DFT results

r2SCAN+U gives the (201) orthorhombic CaCo2O4 surface [Pnma] (without spin polarization) a surface energy of 2.18 J/m2.
DFT (LDA) predicts that trigonal CdI6InTl [P312] (remark: doubtful: it relaxed to a cell whose proportions differ from the given one's by over 8%) has a volume of 37.3 Å³/atom.
DFT-r2SCAN gives orthorhombic GaGd3O6 [Cmc21] a bulk over shear modulus of 2.33, a longitudinal sound speed of 5.46 km/s, a transverse sound speed of 2.85 km/s, a mean sound speed of 3.19 km/s, a Debye temperature of 396 K and a minimum lattice thermal conductivity of 1.1 W/(m K).
DFT-r2SCAN gives hexagonal LaMn2Pt3 [P6/mmm] a net magnetic moment of 1.40 μB/atom.
DFT-HSE06 gives Au on Si's site next to Ge on Si's site in diamond cubic Si [Fd-3m] (remark: at or just beyond a band edge in HSE06) a transition level above valence band (+2/+1) of -0.06 eV, a transition level below conduction band (+2/+1) of 1.21 eV, a transition level above valence band (-1/-2) of 1.20 eV and a transition level below conduction band (-1/-2) of -0.06 eV.
DFT-r2SCAN predicts that tetragonal Au2NbPd9 [P4/mmm] has a permittivity at 633 nm (ε1) of -10 and a permittivity at 633 nm (ε2) of 24.
r2SCAN+rVV10 gives PbYInBr6 [P-31c] an electrons per atom (filled shells, Pb 6s) of 2.0, a band centre from the valence band top (filled shells, Pb 6s) of -7.00 eV, an electrons per atom (filled shells, Pb 6p) of 1.4, an electrons per atom (filled shells, Y 4d) of 1.7, an electrons per atom (filled shells, In 5s) of 1.9 and a band centre from the valence band top (filled shells, In 5s) of -2.19 eV.
DFT-r2SCAN predicts that rhombohedral Ca3NaO6Os [R-3c] has a quadrupole coupling size (Ca) of 2.19 MHz, a highest NQR line (Ca) of 0.452 MHz, a field gradient Vzz (O) of 5.60 ×10²¹ V/m², a field gradient's asymmetry (O) of 0.15, a quadrupole coupling size (O) of 3.47 MHz and a highest NQR line (O) of 1.04 MHz.
r2SCAN+rVV10 predicts that hexagonal CuScTi [P-62m] has a density of states within about 0.2 eV of the Fermi level of 0.837 states/eV per atom, a spin polarisation near the Fermi level of 46.83 % and a largest spin moment on one atom of 0.783 μB.
DFT-r2SCAN predicts that cubic AuInZr [F-43m] (300 K) has a median free path (heat carriers) of 73 nm, a median speed (heat carriers) of 2.2 km/s and a median lifetime (heat carriers) of 28 ps.
DD-r2SCANH predicts that monoclinic CsI2 [C2/m] has a computed band gap of 3.20 eV.
DFT-r2SCAN gives rhombohedral Mg4N8Ta3Zr [R-3m] a bulk modulus of 223 GPa.